DFT results

According to HSE06, the random-alloy phase of Gd₂Ti₁.₂₅Sn₀.₇₅O₇ (Fd-3m) has a computed energy band gap of 4.77 eV. At the r2SCAN level, orthorhombic B₃Ba₅ClO₉ (C222₁) shows a computed energy band gap of 4.29 eV. According to PBEsol, Rb2SF4Cl2 (I4/m) has a computed energy band gap of 2.24 eV. At the r2SCAN+rVV10 level, NaInGe2Cl8 (P-1) shows a computed energy band gap of 3.14 eV. At the HSE06 level, monoclinic Ge₂Se₃Sn (P2₁/m) shows a computed energy band gap of 0.80 eV. According to HSE06, monoclinic BaBi₂Ga₂O₇ (C2) has a computed energy band gap of 4.15 eV. At the TASK level, Ca6La6ScGa6Al6Hf6SbO48 (P1) shows a computed energy band gap of 4.15 eV. According to PBEsol, monoclinic NPY₁₀ (P2/m) has a computed energy band gap of 0.00 eV. At the HSE06 level, monoclinic Br₂CaI₂Na₂ (C2/m) shows a computed energy band gap of 4.21 eV. According to HSE06, the (10-10) surface of BaTlSb (P63mc) (16.7 Å film) has a computed energy band gap of 0.76 eV. According to HSE06, tetragonal Ag₂MnSnTe₄ (I-42m) has a computed energy band gap of 0.77 eV. According to PBEsol, Os2B3 (P63/mmc) has a computed energy band gap of 0.00 eV. At the HSE06+D3(BJ) level, rhombohedral I₆Na₂Pt (R-3) (under uniaxial strain of +1.5% in the [11-20] direction) shows a computed energy band gap of 1.60 eV. According to r2SCAN+rVV10, trigonal Br₆HgPaSr (P-31c) has a computed energy band gap of 1.18 eV. At the HSE06 level, KAl23O34 (Cm) shows a computed energy band gap of 3.22 eV. Measurements on PbSnF4 (fluorite, Fm-3m) find a band gap of 3.5 eV (quenched to room temperature). At the HSE06 level, α-lead tin tetrafluoride (P4/nmm) shows a computed energy band gap of 4.24 eV. According to r2SCAN, orthorhombic H₄NiSr₂ (Pmmn) has a computed energy band gap of 0.84 eV. According to vdW-DF3-opt1, the (110) surface of MoRu2Al (P4/mmm) (8.4 Å film) has a computed energy band gap of 0.00 eV. According to TPSSh, trigonal Hg₄SSe₅Zn₂ (P3m1) has a computed energy band gap of 0.21 eV. At the r2SCAN level, bcc sulfur(VI) fluoride (Im-3m) shows a computed energy band gap of 7.40 eV. At the HSE06 level, orthorhombic HO₅PU (Cmce) shows a computed energy band gap of 3.26 eV. At the HSE06 level, Pd2Au5In (Pbam) shows a computed energy band gap of 0.00 eV. At the HSE06 level, Ag2CuSn (Fm-3m) (at 4 GPa) shows a computed energy band gap of 0.00 eV. At the r2SCAN+rVV10 level, C8H14O12Zn (P-1) shows a computed energy band gap of 3.06 eV.